Formula  Symmetry  System  Method  Result  measured
Al2CaO4  P2_1, No. 4  -  r2SCAN with the gap of HSE06, with independent particles  largest principal static electronic refractive index n(0) 1.64; oscillator energy in the single-oscillator model of refractive index dispersion 12.4 eV  -
Ba4CuAuAs2  P4/mmm  -  LDA+U  theoretical energy gap 0.25 eV  -
Cu6InSn  P-6m2  -  r2SCAN+D3(BJ)  volume 13.6 A^3/atom  -
B2 FeCo  -  +1.6% [001] uniaxial strain  PBEsol+DMFT  largest screened d-shell local moment in the paramagnetic phase 2.287 μ_B; largest instantaneous d-shell magnetic moment 2.601 μ_B  -
Ba2CoSe2O6Cl2  Pnnm, No. 58  -  r2SCAN+U and HSE06  static dielectric constant κ 9.5  -
Ti2SrC2  I4/mmm, No. 139  -  HISS  volume 16.5 A^3/atom  -
spinel V2CuS4  -  -  HSE06  a 9.922 Å  a = 9.824 Å (spinel)
Ag2ZrY3  P4/mmm, No. 123  -  r2SCAN  density of states at the Fermi energy 0.79 per eV per atom  -